compound; space group; method; result
EuRu2GeAs; I4mm, No. 107; r²SCAN; "imaginary part of the interband dielectric function at 0.5 eV 46; imaginary part of the interband dielectric function at 0.75 eV 26; imaginary part of the interband dielectric function at 1 eV 15; imaginary part of the interband dielectric function at 1.25 eV 14; imaginary part of the interband dielectric function at 1.5 eV 14; imaginary part of the interband dielectric function at 2 eV 15"
BaCoGa; P4/nmm, No. 129; r2SCAN+rVV10; "imaginary part of the interband dielectric function at 3 eV 7.4; imaginary part of the interband dielectric function at 5 eV 5.3"
Ti4CBi2N; P-3m1; r²SCAN; "imaginary part of the interband dielectric function at 0.5 eV 41; imaginary part of the interband dielectric function at 0.75 eV 41; imaginary part of the interband dielectric function at 1 eV 38; imaginary part of the interband dielectric function at 1.25 eV 32; imaginary part of the interband dielectric function at 1.5 eV 25; imaginary part of the interband dielectric function at 2 eV 17"
La2NiRh; P21/m, No. 11; r²SCAN; "imaginary part of the interband dielectric function at 3 eV 16; imaginary part of the interband dielectric function at 5 eV 6.5"
V4ZnGaC2; P-6m2, No. 187; r²SCAN; "imaginary part of the interband dielectric function at 0.5 eV 53; imaginary part of the interband dielectric function at 0.75 eV 41; imaginary part of the interband dielectric function at 1 eV 39; imaginary part of the interband dielectric function at 1.25 eV 29; imaginary part of the interband dielectric function at 1.5 eV 22; imaginary part of the interband dielectric function at 2 eV 19"
ScPtIn2; Cmcm, No. 63; r²SCAN; "imaginary part of the interband dielectric function at 3 eV 16; imaginary part of the interband dielectric function at 5 eV 8.3"
Sr2RhPd4Sn3; P-4m2, No. 115; r²SCAN; "imaginary part of the interband dielectric function at 0.5 eV 61; imaginary part of the interband dielectric function at 0.75 eV 39; imaginary part of the interband dielectric function at 1 eV 24; imaginary part of the interband dielectric function at 1.25 eV 21; imaginary part of the interband dielectric function at 1.5 eV 18; imaginary part of the interband dielectric function at 2 eV 12"
Y2Ni4InGe3; P-4m2, No. 115; r²SCAN; "imaginary part of the interband dielectric function at 3 eV 9.2; imaginary part of the interband dielectric function at 5 eV 8.7"
La2Cu5Zn12; R-3m, No. 166; r²SCAN; "imaginary part of the interband dielectric function at 3 eV 8.5; imaginary part of the interband dielectric function at 5 eV 6.7"
SrCaSn6; P-6m2, No. 187; r²SCAN; "imaginary part of the interband dielectric function at 0.5 eV 69; imaginary part of the interband dielectric function at 0.75 eV 56; imaginary part of the interband dielectric function at 1 eV 35; imaginary part of the interband dielectric function at 1.25 eV 31; imaginary part of the interband dielectric function at 1.5 eV 42; imaginary part of the interband dielectric function at 2 eV 25"
Y6IrZn5; Cmmm, No. 65; r²SCAN; "imaginary part of the interband dielectric function at 3 eV 13; imaginary part of the interband dielectric function at 5 eV 6.9"
LaCuGa11; C2/m, No. 12; r²SCAN; "imaginary part of the interband dielectric function at 3 eV 14; imaginary part of the interband dielectric function at 5 eV 3.7"